Ba2Cu2Cd2Te5 (space group P1, No. 1); HSE06; unit cell volume: 709.3 Å³; number of formula units Z: 2; volume per atom: 32.24 Å³
VZn2Al (space group P4/mmm, No. 123); r²SCAN; volume of the unit cell (Z = 1): 54.92 Å³
MgGe2SnO5 (space group P3m1, No. 156); LDA (remark: doubtful: it relaxed to a cell whose proportions differ from the given one's by over 8%); unit cell volume: 122.0 Å³; number of atoms in the cell: 9
Zr2Pt3S5Se5 (space group P3m1); rev-vdW-DF2; cell volume (15 atoms): 321.8 Å³